Computed values

the study of doping limits (r²SCAN+rVV10, against HSE06's band edges) gives CuAlGeTe4 (I-4) an n-type doping limit below the CBM of 0.10 eV, an EF − EV at the p-type doping limit of 0.19 eV and a lesser of the p-type doping limit above EV and the n-type doping limit below EC of 0.10 eV. the study of doping limits (r²SCAN, against HSE06's band edges) gives Sc3RhO6 (R-3) an n-type doping limit below the CBM of 1.32 eV and an EF − EV at the p-type doping limit of -0.33 eV.